First-principles data

formula & space group & method & remark & result \\
\hline
Cd2SeTe & P-4m2 & DFT (PBE) & - & unit cell volume 132.2 Å³; number of atoms in the cell 4 \\
Sc4GeN2S & P-6m2 & DFT (r2SCAN) & - & volume of the conventional unit cell 119.0 Å³; number of formula units Z 1; volume per atom 14.88 Å³ \\
Mg2Ge2SbPAs2 & P1 & SevenNet-0 (machine-learned potential) & - & unit cell volume (16 atoms) 416.8 Å³ \\
In2BAlAs4 & R3m & PET-OMAD-S (machine-learned potential) & - & unit cell volume (hexagonal axes) 554.4 Å³; number of atoms in the cell 24; volume per atom 23.10 Å³ \\
LaAlTeO6 & P-6c2 & hybrid DFT (HSE06) & - & unit-cell volume (18 atoms) 231.5 Å³ \\
Pb2TiMnO6 & P4/mmm & DFT (PBEsol) & - & unit-cell volume (10 atoms) 116.1 Å³; volume per atom 11.61 Å³ \\
Cd2ZnTe3 & P3m1 & bond-order (force field) & - & unit-cell volume 190.6 Å³; number of formula units Z 1 \\
CdZnS2 & R3m & PBEsol+D3(BJ) & - & conventional cell volume (hexagonal axes, 12 atoms) 258.7 Å³ \\
ScRhCoIn & F-43m & r²SCAN+rVV10 & - & cell volume 246.0 Å³; number of atoms in the cell 16 \\
Ac2CrAlO6 & P4/mmm & DFT (r2SCAN) & not the ground state & unit-cell volume (Z = 1) 118.7 Å³ \\
Ru2Pb3 & P-4c2 & DFT (PBE) & - & unit-cell volume (Z = 4) 440.6 Å³ \\
α-BeH2 & Ibam & HSEsol & - & unit cell volume 266.4 Å³; number of formula units Z 12 \\
Cu2TeBr & R3m & rev-vdW-DF2 & - & unit cell volume (hexagonal axes, Z = 3) 290.5 Å³ \\
RbLi2InBr4 & Amm2 & r²SCAN+rVV10 & - & volume of the conventional unit cell (Z = 2) 475.8 Å³ \\
Cs2CuVS4 & C2/c & r²SCAN+rVV10 & - & unit cell volume (32 atoms) 893.8 Å³; volume per atom 27.93 Å³ \\
Ba2RhAgN & P4/mmm & DFT-LDA & - & cell volume 117.6 Å³; number of formula units Z 1 \\
FeHgAsO & P4/nmm & DFT (r2SCAN) & - & unit-cell volume (8 atoms) 154.2 Å³ \\
Nb3CoBi & P21/m & hybrid DFT (HSE06) & - & volume of the unit cell 182.4 Å³; number of formula units Z 2 \\
NHCl & Cm & r²SCAN+rVV10 & - & unit-cell volume 412.6 Å³; number of atoms in the cell 24 \\
TaNb3Se8 & P2/m & SevenNet-l3i5 (machine-learned potential) & - & unit cell volume 269.7 Å³; number of formula units Z 1 \\
1T-PtS2 & P-3m1 & r²SCAN+D4 & - & unit cell volume (Z = 1) 56.79 Å³; volume per atom 18.93 Å³ \\
CoAlB4 & Cmmm & DFT (r2SCAN) & - & unit-cell volume (Z = 4) 195.4 Å³ \\
tantalum pentoxide & Pmmn & DFT (PBE) & - & unit cell volume (14 atoms) 198.4 Å³ \\
PoBiBr & P3m1 & optB88-vdW & - & unit cell volume 110.1 Å³; number of formula units Z 1 \\